{"formula": "NiFe", "sg": "P-6m2", "xc": "revPBE", "magnetic moment [μB/formula unit]": 3.17}
{"formula": "Sc2Ni12P7", "sg": "P-6", "xc": "r2SCAN", "total magnetic moment per formula unit [μB]": 0.00}